DFT results

Ba6PtTi5O18(11-20) [P3m1]
functional: r2SCAN+rVV10
E_vac − E_VBM: 5.64 eV

BaGa4O7 [P63/m], (10-10) surface, ending in BaGa2O4 over Ga4O6, from the bulk band edges
functional: r²SCAN
E_vac − E_VBM: 6.61 eV

TlAs3O8(0001) [P-3]
functional: r²SCAN
E_vac − E_VBM: 6.25 eV

enargite Cu3AsS4(0 1 0), terminated by CuAsS2 over Cu2S2, from the bulk band edges
functional: HSE06
E_vac − E_VBM: 5.98 eV

Ba3Ge2B6O16 [P-1], (011) surface, ending in O over O and B, from the bulk band edges
functional: r²SCAN
E_vac − E_VBM: 6.74 eV

Sr2BN2I [P21/m], (001) surface, ending in SrNI over B, from the bulk band edges
functional: r²SCAN
E_vac − E_VBM: 4.36 eV

NiMnSe2(10-11) [P-3m1], terminated by half a plane of Ni over Se, from the bulk band edges
functional: r²SCAN
E_vac − E_VBM: 5.15 eV

Ba3Sr3As2P4(11-20) [P-62m], terminated by 2 Ba over Ba, from the bulk band edges
functional: r2SCAN+rVV10
remark: The ionisation energy lies outside the usual range, so it may be wrong
E_vac − E_VBM: 1.73 eV

Sr4SbBr5 [C2/m], (100) surface, 9.2 Å film
functional: HSE06
E_vac − E_VBM: 4.02 eV

monoclinic Ga2O3(0 0 1), terminated by O over Ga, from the bulk band edges
functional: r²SCAN
E_vac − E_VBM: 8.35 eV

Al2WO6(0001) [P-31m], terminated by half a plane of Al over 3 O, from the bulk band edges
functional: HSE06
E_vac − E_VBM: 9.73 eV

Ca3IrO6(0 0 1) [P21/c], terminated by O over 2 Ca, from the bulk band edges
functional: HSE06
E_vac − E_VBM: 5.56 eV

KPr(SO4)2(0 0 1) [P-1], terminated by O over SO and O, from the bulk band edges
functional: HSE06
remark: 4f levels left out
E_vac − E_VBM: 9.48 eV

PdSeO3(1 0 0) [P21/m], terminated by Se over 3 O, from the bulk band edges
functional: HSE06
E_vac − E_VBM: 5.56 eV

BaCl2(1 0 1) [I41/amd]
functional: r2SCAN+rVV10
E_vac − E_VBM: 7.51 eV

NaGe2Br5(1 0 -1) [C2]
functional: r2SCAN+rVV10
E_vac − E_VBM: 6.01 eV